{"formula": "sodium indium bismuth bromide Na2InBiBr6", "sg": "R3, No. 146", "xc": "LDA", "conventional cell volume (hexagonal axes, Z = 3) [Å³]": 905.4, "volume per atom [Å³]": 30.18}
{"formula": "terbium cobalt carbide TbCoC2", "sg": "Amm2, No. 38", "xc": "r²SCAN", "unit-cell volume (8 atoms) [Å³]": 96.00, "volume per atom [Å³]": 12.00}
{"formula": "RhTeS2", "sg": "C2/m, No. 12", "xc": "PET-OMat-S (machine-learned potential)", "cell volume [Å³]": 171.5, "number of formula units Z": 2}
{"formula": "NbTeI3", "sg": "P2/c, No. 13", "xc": "r²SCAN+D3", "cell volume V [Å³]": 718.4, "number of atoms in the cell": 20, "volume per atom [Å³]": 35.92}
{"formula": "Ge2Hf3SiN8", "sg": "Pm, No. 6", "xc": "PET-OMAD-S (machine-learned potential)", "conventional cell volume [Å³]": 196.3, "number of formula units Z": 1}
{"formula": "Ti2AlC", "sg": "R-3m", "xc": "TM", "unit cell volume (hexagonal axes, 12 atoms) [Å³]": 165.5}
{"formula": "Ta3AsP2", "sg": "P-6m2, No. 187", "xc": "MACE-MPA-0 (machine-learned potential)", "unit cell volume [Å³]": 95.99, "number of formula units Z": 1}
{"formula": "Li2SrCaMg2Si2N6", "sg": "C2", "xc": "r²SCAN-L", "unit cell volume [Å³]": 334.7, "number of formula units Z": 2}